With HSE06 + SOC, we obtain for P3RhSi3 (P21, monoclinic) a undoped Seebeck coefficient (best conducting, 900 K) of -27 μV/K, a undoped Seebeck coefficient (second, 900 K) of -19 μV/K and a undoped Seebeck coefficient (third, 900 K) of -366 μV/K.
With r²SCAN + SOC, we obtain for Sb4Th3 (I-43d, cubic) (remark: The undoped crystal's own electrons and holes change the coefficient by 10 μV/K or more up to 10¹⁹ per cm³ at 300 K, up to 10²⁰ at 600 K and up to 10²⁰ at 900 K, and the second set's often at heavier doping and lower temperature too. Those values hang on the gap, and on giving electrons and holes the same relaxation time. r2SCAN usually makes a gap too narrow. HSE06 gives these bands a gap of 0.07 eV) a undoped Seebeck coefficient (300 K) of 7 μV/K, a undoped Seebeck coefficient (600 K) of 4 μV/K and a undoped Seebeck coefficient (900 K) of 4 μV/K.
Calculations on BiPSnSr2 (P21/m, monoclinic) with r²SCAN + SOC (remark: The undoped crystal's own electrons and holes change the coefficient by 10 μV/K or more up to 10¹⁹ per cm³ at 600 K and up to 10²⁰ at 900 K, and the second set's often at heavier doping and lower temperature too. Those values, of which some even have their sign reversed, hang on the gap, and on giving electrons and holes the same relaxation time. r2SCAN usually makes a gap too narrow. HSE06 gives these bands a gap of 0.40 eV) yield a undoped Seebeck coefficient (third, 300 K) of -72 μV/K, a undoped Seebeck coefficient (third, 600 K) of -51 μV/K and a undoped Seebeck coefficient (third, 900 K) of -53 μV/K.
Calculations on 6H-zinc selenide with r²SCAN + SOC yield a undoped Seebeck coefficient (a, 900 K) of -740 μV/K and a undoped Seebeck coefficient (c, 900 K) of -776 μV/K.